DFT results

r²SCAN predicts that Mo4InAlC2 (P-6m2) has a formation energy relative to the convex hull of 96 meV/atom, a cohesive energy of 5.56 eV/atom, a N(E_F) of 0.53 per eV per atom, a bare electronic specific heat coefficient γ of 10.08 mJ/(mol K²) and a mass density of 8.22 g/cm^3.
r²SCAN predicts that cubic PtMgLa4 (#216) has a formation energy relative to the convex hull of 0.0 meV/atom, a cohesive energy of 4.38 eV/atom, a N(E_F) of 0.98 per eV per atom, a bare electronic specific heat coefficient γ of 13.80 mJ/(mol K²), a mass density of 6.70 g/cm^3 and a formation energy with SOC of -0.517 eV/atom.
r²SCAN gives hexagonal Zn3PtNb2 (#194) a formation energy relative to the convex hull of 41 meV/atom, a cohesive energy of 4.20 eV/atom, a N(E_F) of 0.63 per eV per atom, a bare electronic specific heat coefficient γ of 8.94 mJ/(mol K²), a mass density of 10.61 g/cm^3 and a formation energy with SOC of -0.371 eV/atom.
r²SCAN gives monoclinic Cu3Pd4Fe2 (#12) a formation energy relative to the convex hull of 34 meV/atom, a cohesive energy of 4.27 eV/atom, a N(E_F) of 0.43 per eV per atom, a bare electronic specific heat coefficient γ of 9.09 mJ/(mol K²) and a mass density of 10.11 g/cm^3.
r²SCAN predicts that tetragonal Zn3Rh2 (#83) has a formation energy relative to the convex hull of 8 meV/atom, a cohesive energy of 3.50 eV/atom, a N(E_F) of 0.22 per eV per atom, a bare electronic specific heat coefficient γ of 2.55 mJ/(mol K²) and a mass density of 9.92 g/cm^3.
r²SCAN gives tetragonal GaSc2YN (#123) a formation energy relative to the convex hull of 39 meV/atom, a cohesive energy of 5.17 eV/atom, a N(E_F) of 0.44 per eV per atom, a bare electronic specific heat coefficient γ of 5.20 mJ/(mol K²) and a mass density of 4.78 g/cm^3.
r²SCAN gives tetragonal Gd3Cu2CmO8 (#99) a formation energy relative to the convex hull of 3 meV/atom, a cohesive energy of 6.15 eV/atom, a N(E_F) of 0.12 per eV per atom, a bare electronic specific heat coefficient γ of 0.32 ×10⁻⁴ k_B/K per atom, a mass density of 8.96 g/cm^3 and a net magnetic moment of 0.00 μB per formula unit.
r²SCAN gives monoclinic SnGa2Mn2 (#12) a formation energy relative to the convex hull of 168 meV/atom, a cohesive energy of 3.10 eV/atom, a N(E_F) of 0.34 per eV per atom, a bare electronic specific heat coefficient γ of 4.00 mJ/(mol K²), a mass density of 6.84 g/cm^3 and a formation energy with SOC of -0.020 eV/atom.